DFT results

1. tetragonal CuCd2GaTe4 (I-42m, no. 121), temperature: 300, doping: 20: r2SCAN's bands with HSE06's correction to the gap (with spin-orbit coupling) computed band gap with spin-orbit coupling, negative for an overlap 1.08 eV